DFT results

Formula  Space group  Theory  Result
junction between In₀.₂₅Al₀.₂₅Ga₀.₅As₀.₂₅Sb₀.₇₅ and In₀.₁₂₅Al₀.₄₃₇₅Ga₀.₄₃₇₅Sb (substrate: InAs(001))  -  HSE06 + spin-orbit coupling  electron barrier from In₀.₂₅Al₀.₂₅Ga₀.₅As₀.₂₅Sb₀.₇₅ into In₀.₁₂₅Al₀.₄₃₇₅Ga₀.₄₃₇₅Sb 0.471 eV; hole barrier from In₀.₂₅Al₀.₂₅Ga₀.₅As₀.₂₅Sb₀.₇₅ into In₀.₁₂₅Al₀.₄₃₇₅Ga₀.₄₃₇₅Sb -0.077 eV; theoretical band gap E_g of In₀.₂₅Al₀.₂₅Ga₀.₅As₀.₂₅Sb₀.₇₅ 0.680 eV; theoretical band gap E_g of In₀.₁₂₅Al₀.₄₃₇₅Ga₀.₄₃₇₅Sb 1.075 eV
Eu-Mg-Pb compound EuMgPb  Pnma, orthorhombic  r2SCAN  resistivity–mean free path product along the worst axis 99.6 ×10⁻¹⁶ Ω m²; degree of transport spin polarisation 70 %